DFT results

We ran r2SCAN shifted to the HSE06 gap on OsTl2Na2O6 (space group C2/m) and found that its RI at 589 nm (along c) is 0.75, its nb(589 nm) is 2.96 and its refractive index at 589 nm normal to the bc plane is 2.74. When AgInSe2O8 (space group R-3) is calculated with r2SCAN shifted to the HSE06 gap, the n⊥c (λ = 589 nm) is 1.85 and the RI at 589 nm (along c) is 1.87. When Mo2La2O9 (space group P1) is calculated with r2SCAN shifted to the HSE06 gap, the index of refraction at 48° to the b-axis for a wavelength of 589 nm is 2.14, the index of refraction at 42° to the b-axis for a wavelength of 589 nm is 2.16 and the n (λ = 589 nm, E at 30° to c) is 2.23. When TbSm2Cs3S6 (space group C2/m) is calculated with r2SCAN+rVV10 shifted to the HSE06 gap, the refractive index at 589 nm normal to the ab plane is 2.23, the n (E ∥ a, λ = 589 nm) is 2.32 and the nb(589 nm) is 2.32. We ran r2SCAN shifted to the HSE06 gap + SOC on Ca2NAt (space group P63/mmc) and found that its n⊥c (λ = 589 nm) is 2.57 and its RI at 589 nm (along c) is 2.68. We ran r2SCAN shifted to the HSE06 gap on NpSr4N5 (space group I4) and found that its n⊥c (λ = 589 nm) is 2.63 and its RI at 589 nm (along c) is 2.50. We ran r2SCAN+U shifted to the HSE06 gap on TiTl2NaF6 (space group I4/mmm) and found that its n⊥c (λ = 589 nm) is 1.76 and its RI at 589 nm (along c) is 1.78. We ran r2SCAN+rVV10 shifted to the HSE06 gap on Ag2Ga2Te3Se (space group C2) and found that its RI at 589 nm (vibration direction 56° from a) is 3.44, its nb(589 nm) is 3.50 and its n (λ = 589 nm, E at 29° to c) is 3.53. We ran r2SCAN shifted to the HSE06 gap on BiPbO2Cl (space group Cmcm) and found that its n (E ∥ a, λ = 589 nm) is 2.37, its nb(589 nm) is 2.30 and its RI at 589 nm (along c) is 2.38. When Ca3PtP2 (space group Pnma) is calculated with r2SCAN shifted to the HSE06 gap, the n (E ∥ a, λ = 589 nm) is 3.79, the nb(589 nm) is 2.80 and the RI at 589 nm (along c) is 3.65. When RuMg2Li3O6 (space group C2/m) is calculated with r2SCAN shifted to the HSE06 gap, the refractive index at 589 nm normal to the ab plane is 2.14, the n (E ∥ a, λ = 589 nm) is 2.25 and the nb(589 nm) is 2.29. When PdSr4O6 (space group R-3c) is calculated with r2SCAN shifted to the HSE06 gap, the n⊥c (λ = 589 nm) is 2.19 and the RI at 589 nm (along c) is 2.22.